Calculated properties

At the rVV10 level, Pb2SnI6 [R-3m] shows a cell volume (hexagonal axes, Z = 3) of 1142 Å³.